First-principles data

PBE predicts that tetragonal TiTaNbNi9 (space group P4mm) has a unit cell volume of 147.1 Å³ and a number of formula units Z of 1.
r²SCAN gives orthorhombic NiIrSi (space group Pnma) a conventional cell volume of 146.4 Å³ and a number of formula units Z of 4.
r²SCAN predicts that rhombohedral Ba3Sc4O9 (space group R-3) has a unit cell volume (hexagonal axes) of 690.7 Å³ and a number of formula units Z of 3.
TM gives monoclinic Ti6CSe2 (space group C2/m) a unit cell volume (Z = 2) of 263.7 Å³.
PBE gives tetragonal BaIr2Ge2 (space group I4/mmm) a unit-cell volume of 215.4 Å³ and a number of atoms in the cell of 10.
r²SCAN predicts that hexagonal BeLa2Sb2Te (space group P-6m2) has a cell volume of 234.0 Å³, a number of atoms in the cell of 6 and a volume per atom of 39.00 Å³.
r²SCAN gives trigonal Y3ZnIn2 (space group P-3m1) a volume of the unit cell of 303.4 Å³, a number of atoms in the cell of 12 and a volume per atom of 25.28 Å³.
MACE-MPA-0 (machine-learned potential) gives CaLa2TiO6 (space group R-3) a unit cell volume (hexagonal axes) of 416.7 Å³ and a number of formula units Z of 3.
r²SCAN predicts that tetragonal LiCo2GaS4 (space group I-42m) has a unit-cell volume of 303.3 Å³ and a number of formula units Z of 2.
MACE-MPA-0+D3(BJ) (machine-learned potential) predicts that tetragonal PbTiO3 has a volume of the conventional unit cell (Z = 1) of 67.36 Å³.
PBEsol gives CrTaC2 (space group P4/mmm) a unit cell volume (4 atoms) of 40.08 Å³.
r²SCAN gives hexagonal Ti6Si2O (space group P-62m) a cell volume V of 127.7 Å³, a number of atoms in the cell of 9 and a volume per atom of 14.19 Å³.
HSE06 predicts that monoclinic KEuPSe4 (space group P2_1/m) has a cell volume (Z = 2) of 434.4 Å³.
r²SCAN gives tetragonal K2ZnSnSe4 (space group I-42m) a unit-cell volume (Z = 2) of 439.0 Å³ and a volume per atom of 27.44 Å³.
PET-OMat-S (machine-learned potential) predicts that trigonal VHfTaC3 (space group P-3m1) has a cell volume V (12 atoms) of 130.8 Å³.
r²SCAN+rVV10 gives monoclinic Fe2O3(OH) (space group C2/m) a unit cell volume (28 atoms) of 243.9 Å³.
HSE06 predicts that triclinic TlLa15In15RhO48 (space group P1) has a volume of the unit cell of 1107 Å³ and a number of formula units Z of 1.
r²SCAN gives cubic ZrRuSb (space group F-43m) a cell volume V of 251.8 Å³ and a number of atoms in the cell of 12.
PET-OMAD-S (machine-learned potential) gives TiV5C4N2 (space group C2) a conventional cell volume of 211.5 Å³, a number of formula units Z of 2 and a volume per atom of 8.814 Å³.
r²SCAN gives elpasolite Cs2AgBiBr6 a conventional cell volume of 1459 Å³, a number of formula units Z of 4 and a volume per atom of 36.49 Å³.
r²SCAN predicts that Li2WOF5 (space group Cm) has a unit cell volume of 189.8 Å³ and a number of formula units Z of 2.
PBEsol gives tetragonal Pd9Ni2Te (space group P4/mmm) a unit-cell volume of 174.8 Å³ and a number of formula units Z of 1.
r²SCAN+U predicts that tetragonal Ba2ErCu3O6 (space group P4/mmm) has a conventional cell volume (Z = 1) of 175.0 Å³.
PET-OMat-S (machine-learned potential) gives tetragonal Cr2NiAu (space group P4/mmm) a unit cell volume of 51.25 Å³ and a number of formula units Z of 1.
MACE-MPA-0 (machine-learned potential) gives monoclinic B2PN (space group Cm) a conventional cell volume (16 atoms) of 143.4 Å³.
r²SCAN predicts that CoCuAs (space group F-43m) has a cell volume V of 165.0 Å³ and a number of atoms in the cell of 12.
PBE+D3 gives rhombohedral Al2PAs (space group R3m) a volume of the unit cell (hexagonal axes) of 262.5 Å³ and a number of formula units Z of 3.
r²SCAN+U predicts that orthorhombic LuTiO3 (space group Pnma) has a cell volume of 225.6 Å³, a number of formula units Z of 4 and a volume per atom of 11.28 Å³.
r²SCAN predicts that trigonal Nb3Fe8Zn (space group P3m1) has a unit cell volume (Z = 1) of 158.5 Å³.
PBEsol predicts that gamma-In2Se3 (space group P61) has a conventional cell volume (Z = 6) of 861.5 Å³.
PBEsol predicts that rhombohedral Pb2SSe (space group R-3m) has a volume of the unit cell (hexagonal axes) of 323.2 Å³ and a number of formula units Z of 3.
r²SCANh gives HoFeO3 (space group Pnma) a unit cell volume (20 atoms) of 220.4 Å³.